Calculated properties

Mg2W3O8 (P6_3mc, hexagonal), temperature: 300 by r2SCAN => κL along c at 300 K (r2SCAN-BTE) 11.37 W/(m K)
c-BAs, temperature: 300 by r²SCAN+rVV10 => κL along c at 300 K (r2SCAN-BTE) 1424.94 W/(m K), κL enhancement of the isotopically pure crystal over natural abundance at 300 K in r2SCAN with van der Waals interactions 17.3 % [lab value: thermal conductivity = 1300 W/(m K) (zincblende, single crystal, 298 K)]
BSeCl (P6_3mc, hexagonal), temperature: 300, grain: 20 by r²SCAN+rVV10 => κL along c at 300 K (r2SCAN-BTE) 1.61 W/(m K)
K8SnBi4 (Fd-3m, cubic), temperature: 300 by r²SCAN+rVV10 => κL along c at 300 K (r2SCAN-BTE) 0.70 W/(m K)